First-principles data

- NaSbS$_2$ (C2/m), biaxial ε$_∥$ = -1.5%, (001) plane: r2SCAN average in-plane normal stress (+ tensile, − compressive) -1.511 GPa